Computed values

r²SCAN+rVV10 gives Mg$_{3}$BaKAs$_{3}$ (P4/nmm, No. 129) a volume of the conventional unit cell (16 atoms) of 412.3 Å³ and a volume per atom of 25.77 Å³.
r²SCAN predicts that BiCuSr$_{2}$ (Fm$\bar{3}$m, No. 225) has a volume of the conventional unit cell (16 atoms) of 500.8 Å³ and a volume per atom of 31.30 Å³.